[LAK] tin dioxide(001) surface (space group Fd-3m), thickness t = 9.0 Å: calculated E_gap = 1.66 eV; vs experiment: bulk SnO2 (rutile, P42/mnm): band gap 3.7 eV (0 K)
[DFT-HSE06] Li2V(PO4)F2 (space group Pnma): calculated E_gap = 3.42 eV
[r2SCAN+D3(BJ)] tetragonal bismuth oxybromide (space group P4/nmm), (001) biaxial strain, ε = -3%: calculated E_gap = 2.86 eV; vs experiment: unstrained BiOBr (P4/nmm): optical gap 2.84 eV (Tauc plot)
[DFT-HSE06] AgIn2F7 (space group R-3m): calculated E_gap = 2.72 eV
[DFT-HSE06] CaNi4Sb2 (space group P4_2/mnm): calculated E_gap = 0.00 eV
[r2SCAN+U] Mo3O5 (space group C2/c): calculated E_gap = 1.04 eV
[DFT-r2SCAN] VMn2Si6 (space group C222): calculated E_gap = 0.00 eV
[DFT-HSE06] CsC6HO4Cl2·2H2O (space group P2_1/c): calculated E_gap = 2.04 eV